First-principles data

When Na4InNp3S8 (#166) is calculated with r2SCAN, the unit cell volume (hexagonal axes, Z = 3) is 1125 Å³ and the volume per atom is 23.44 Å³.
We ran r2SCAN+rVV10 on Sn2NbTe6 (Pc) and found that its cell volume is 2233 Å³ and its number of formula units Z is 8.
We ran PBEsol on Cs2SeF2Br4 (#139) and found that its conventional cell volume is 571.5 Å³ and its number of formula units Z is 2.
When WSiO4 (#113) is calculated with PBE, the unit-cell volume is 114.9 Å³ and the number of formula units Z is 2.
We ran r2SCAN on Ta3V (#65) and found that its unit-cell volume is 136.6 Å³, its number of atoms in the cell is 8 and its volume per atom is 17.08 Å³.
We ran r2SCAN on MgAlB4 (#191) and found that its unit cell volume (Z = 1) is 53.40 Å³.
When Sn4Te3 (#166) is calculated with rev-vdW-DF2, the cell volume (hexagonal axes) is 655.4 Å³ and the number of atoms in the cell is 21.
We ran optB86b-vdW on r-BN (#160) and found that its cell volume V (hexagonal axes, Z = 3) is 52.88 Å³.
We ran r2SCAN on double perovskite La2MgIrO6 and found that its volume of the conventional unit cell is 248.8 Å³ and its number of formula units Z is 2.
We ran r2SCAN on Y2Ni7Sn3 (#64) and found that its volume of the conventional unit cell is 1517 Å³ and its number of atoms in the cell is 96.
When Bi16Te23 (#12) is calculated with PBEsol, the unit cell volume (78 atoms) is 3399 Å³ and the volume per atom is 43.58 Å³.
When 4H-SiC is calculated with r2SCAN, the cell volume (8 atoms) is 82.64 Å³ and the volume per atom is 10.33 Å³.